Simulation summary

crystal	symmetry	method	ρ(300 K) for 8 nm × 8 nm wire [μΩ·cm]
hexagonal molybdenum mononitride (MoN)	P63/mmc	DFT (PBEsol)	16.9
BaPtC3	P6/mmm	DFT (PBEsol)	16.2
Ca2N	R-3m	DFT (PBEsol)	27.3
shandite-type Pd3Pb2Se2	-	DFT (PBEsol)	132.9
cubic LaIn3 intermetallic	Pm-3m	DFT (PBEsol)	31.8
orthorhombic calcium aluminum germanide Ca3Al2Ge2	Immm	DFT (PBEsol)	44.4
cubic La3SiCl3	Pm-3m	DFT (PBEsol)	71.9
tetragonal MgPd2Be intermetallic	P4/mmm	DFT (PBEsol)	13.4
Co2NiBe5	P4/mmm	DFT (PBEsol)	16.0
CaAl2Ge2	P-3m1	DFT (PBEsol)	99.2
hexagonal BaCo2In6Ga3 intermetallic	P6/mmm	DFT (PBEsol)	42.9
CsCl-type LuPd	Pm-3m	DFT (PBEsol)	14.1
hexagonal titanium zinc indium carbide Ti4ZnInC2	P-6m2	DFT (PBEsol)	25.9
orthorhombic NaAgAl intermetallic	Cmcm	DFT (PBEsol)	14.7